D019 InTi$_3$ (double counting: fixed, bands: r2scan, kelvin: 600) was studied in r²SCAN+DMFT at 600 K with a fixed double counting, where its relative DMFT spectral weight of the magnetic ions at the poorer gap edge (taken as 0 for no gap or a gap set by a wide band) equals 0.00 %. RuSmGe (space group Pnma, No. 62) was studied in DFT (r2SCAN), where its real dielectric function ε$_1$(633 nm) equals 2.6 and its imaginary part of the relative permittivity at 633 nm equals 17. In$_3$Mg$_3$Ba (space group Pmmn, No. 59) was studied in DFT (r2SCAN), where its product of resistivity and electron mean free path along the least favourable axis equals 50.0 ×10⁻¹⁶ Ω m². Within DFT (r2SCAN), BaSiO$_3$ (space group C2/c, No. 15) (at 300 K) is found to have a phonon thermal conductivity along the a axis of 2.5 W m-1 K-1, a κ$_L$,b of 2.3 W m-1 K-1 and a lattice thermal conductivity κ$_l$ in the c direction of 2.8 W m-1 K-1.